First-principles data

In2AsSb (P4/nmm)
functional: DFT (r2SCAN)
cell volume (8 atoms): 215.1 Å³
volume per atom: 26.89 Å³

Sc6Se2TeS3 (C2)
functional: DFT-PBEsol
cell volume V: 460.3 Å³
number of atoms in the cell: 24

CoCs4Se2I2 (Immm)
functional: r2SCAN+rVV10
conventional cell volume: 1504 Å³
number of atoms in the cell: 36

InScAl2N4 (P-42m)
functional: PW91
unit cell volume (8 atoms): 102.4 Å³

NbV2S6 (Cm)
functional: HSE06+D3(BJ)
unit-cell volume: 306.5 Å³
number of atoms in the cell: 18

Ba2Sr2Be2C3N8 (P4/mbm)
functional: DFT (r2SCAN)
unit-cell volume: 483.5 Å³
number of atoms in the cell: 34
volume per atom: 14.22 Å³

alpha-Ta2C (P-3m1)
functional: PET-MAD-S 1.6 (machine-learned potential)
conventional cell volume: 41.47 Å³
number of formula units Z: 1

Pt3Hf2Mg2 (R-3m)
functional: DFT (r2SCAN)
unit cell volume (hexagonal axes): 397.1 Å³
number of atoms in the cell: 21

CoCu2O4 (P-1)
functional: DFT (r2SCAN)
unit-cell volume: 72.10 Å³
number of formula units Z: 1

RuCoPtSi6 (P3m1)
functional: DFT-PBEsol
unit cell volume (Z = 1): 129.2 Å³

La5AlO9 (R3)
functional: DFT-PBEsol
unit cell volume (hexagonal axes, Z = 3): 696.2 Å³

Au8WTa (Cmmm)
functional: DFT (r2SCAN)
unit cell volume (20 atoms): 344.6 Å³